Calculated properties

SrMg6In2 in P4/mmm by r2SCAN => energy of formation -0.20 eV per atom
tetragonal ScCoNi$_2$C in P4/mmm by r2SCAN => site moments (Sc) -0.11 μB, site moments (Co) 1.38 μB, site moments (Ni) 0.26 μB, site moments (C) 0.08 μB
rhombohedral Mg$_3$SeO$_6$ in R$\bar{3}$ by r2SCAN => shear modulus 89.2 GPa, Young's modulus 223 GPa, Poisson ratio 0.25, density 4.04 g/cm³, hydrostatic bulk modulus 147 GPa, universal anisotropy index 0.31
monoclinic Ni$_3$AlAg$_2$Cu$_9$ in Cm by PBEsol => energy of formation 0.02 eV per atom
triclinic C$_{20}$H$_{20}$I$_3$N$_4$O$_2$Re in P$\bar{1}$ by r2SCAN+rVV10 => mean Bader basin volume (N) 12.4 Å³, mean Bader basin volume (H) 6.3 Å³, mean Bader basin volume (Re) 11.2 Å³, mean Bader basin volume (C) 11.4 Å³, mean Bader basin volume (O) 16.3 Å³, mean Bader basin volume (I) 51.1 Å³
monoclinic Hf$_4$Nb$_2$Al$_3$C$_3$ in C2/c, C$_\text{i}^{0}$ center, 24-atom cell by LAK => density of states within about 0.4 eV of the Fermi level 0.333 states/eV per atom
hexagonal TaIrGa in P$\bar{6}$m2 by r2SCAN => colour CIELAB (L*) 75, colour CIELAB (a*) -2, colour CIELAB (b*) -9, colour CIELAB (C*) 9
TiRhIr2 in P4/mmm by r2SCAN => plasma frequency 6.05 eV, rms Fermi velocity 5.35 ×10⁵ m/s, resistivity times mean free path 7.76 ×10⁻¹⁶ Ω m², lowest plasma frequency 5.58 eV, highest plasma frequency 6.28 eV, resistivity times mean free path along best axis 7.29 ×10⁻¹⁶ Ω m²
triclinic Mg$_2$Pd$_3$Ti$_2$O$_{12}$ in P$\bar{1}$ by r2SCAN+U => shear modulus 63 GPa, Young's modulus 159 GPa
hexagonal La$_3$CrIn$_3$Ge$_2$ in P$\bar{6}$2m by r2SCAN => mean Bader charge (La) 1.36 e, mean Bader charge (Cr) 0.02 e, mean Bader charge (In) -0.45 e, mean Bader charge (Ge) -1.37 e
orthorhombic K$_2$SeS$_2$ in Cmc2$_1$ by r2SCAN+rVV10 => energy above hull 0.0 meV/atom, cohesive energy 3.11 eV/atom, density 2.71 g/cm³
monoclinic CoAl$_2$Cl$_8$ in C2/c by HSE06 => calculated least direct gap 4.31 eV
amorphous SiB$_{0.5}$C$_{2.875}$N$_{1.875}$ (density 2.898 g/cm³) by r2SCAN+rVV10 (remark: a learned potential made the glass; the alloy has partly unmixed; this method failed its lab check; its conductivities tend to be low) => Allen-Feldman thermal conductivity at 300 K 1.57 W/(m K), thermal diffusivity at 300 K 0.746 mm²/s
rhombohedral Ti$_3$H in R3m by r2SCAN => shear modulus 50 GPa, Young's modulus 131 GPa
alpha-Y$_2$TiO$_5$, V$_\text{Y}$ center, site 4c at 0.14 0.25 0.56 by r2SCAN with HSE06 band edges => transition level above valence band (-2/-3) 1.98 eV, transition level below conduction band (-2/-3) 3.21 eV
orthorhombic V$_2$PdPt$_3$ in Pmm2 by r2SCAN (remark: metallic, and in good metals electrons carry most of the heat) => bulk over shear modulus 2.09, longitudinal sound speed 4.91 km/s, transverse sound speed 2.65 km/s, mean sound speed 2.96 km/s, Debye temperature 362 K, minimum lattice thermal conductivity 0.96 W/(m K)
rhombohedral Na$_4$(BrO$_3$)(ClO$_3$)$_3$ in R3 by r2SCAN shifted to the HSE06 gap => refractive index at long wavelengths 1.64, electronic permittivity 2.68, refractive index at 589 nm 1.66, birefringence at long wavelengths 0.018, birefringence at 589 nm 0.020, Abbe number 48
InGeTe3 in R-3 by r2SCAN+rVV10 (remark: without LO-TO splitting) => top optical phonon 283 cm⁻¹
orthorhombic HfFeB$_2$ in Pnma by r2SCAN => field gradient Vzz (Hf) -4.88 ×10²¹ V/m², field gradient's asymmetry (Hf) 0.98, quadrupole coupling size (Hf) 398 MHz, highest NQR line (Hf) 76.4 MHz, field gradient Vzz (Fe) 4.38 ×10²¹ V/m², field gradient's asymmetry (Fe) 0.37
Nowotny–Juza LiCdP by LDA => calculated least direct gap 0.69 eV [measured: band gap = 1.3 eV (half-Heusler)]
Ga3AlSb4 in P-43m, electrons by HSE06 + spin-orbit coupling => highest power factor over relaxation time (with a coefficient of at least 100 microvolt per K, 300 K) 6.7 ×10¹⁰ W/(m K² s), highest power factor over relaxation time (with a coefficient of at least 100 microvolt per K, 600 K) 26 ×10¹⁰ W/(m K² s), highest power factor over relaxation time (with a coefficient of at least 100 microvolt per K, 900 K) 84 ×10¹⁰ W/(m K² s)
Ba2MnWO6 in Fm-3m, at 10 GPa by r2SCAN-L => net moment 0.50 μB per atom
cubic TmPt$_3$ in Pm$\bar{3}$m by SCAN (remark: 4f moments left out) => net moment 0.00 μB per atom
trigonal LaYCu$_2$GeSi in P3m1 by r2SCAN => states at the Fermi level 0.27 per eV per atom